First-principles data

r2SCAN predicts that monoclinic Ca₃RhSn₃ (C2/m) has a formation energy of -0.75 eV per atom. r2SCAN+rVV10 gives monoclinic CsPaOS₂ (P2₁/m) a ΔE_hull of 39 meV atom⁻¹, an atomisation energy per atom of 5.65 eV per atom, a ρ of 5.01 g/cc and a formation energy per atom including spin-orbit coupling of -2.331 eV per atom. HSE06 gives In on Ga's site next to a vacancy of Ga in beta-Ga2O3 (C2/m) (remark: In_Ga–v_Ga(-3) may not be converged; In_Ga–v_Ga can rearrange into a lower defect; v_Ga can rearrange into a lower defect) an E_bind ((In_Ga–V_Ga)′′′ from In_Ga× + V_Ga′′′, energy released on pairing) of 0.00 eV. r2SCAN+rVV10 gives rhombohedral NaSmSe₂ (R3̄m) (at 300 K) a lattice thermal conductivity (κl) along [100] of 4.6 W/m-K, a κL,b of 4.6 W/m-K and a κL,c of 1.6 W/m-K.